* Cd2SiS4 (I-4, No. 82), temperature: 600, bands: hse06, carriers: holes, doping: 19: r2SCAN's bands fitted to HSE06's (with spin-orbit coupling) SOC-included HSE06 gap of the input bands 3.15 eV
* Sr2Bi2Te5 (P-3m1): r2SCAN's bands fitted to HSE06's (with spin-orbit coupling) SOC-included HSE06 gap of the input bands 0.12 eV
* ZrBr2 (R-3m, No. 166), temperature: 600, bands: hse06, carriers: electrons, doping: 19: r2SCAN's bands fitted to HSE06's (with spin-orbit coupling) SOC-included HSE06 gap of the input bands 1.07 eV
* orthorhombic AgInS2, temperature: 600, bands: hse06, carriers: holes, doping: 19: r2SCAN's bands fitted to HSE06's (with spin-orbit coupling) SOC-included HSE06 gap of the input bands 1.62 eV
* SrZrN2 (R-3m, No. 166): r2SCAN's bands fitted to HSE06's (with spin-orbit coupling) SOC-included HSE06 gap of the input bands 1.13 eV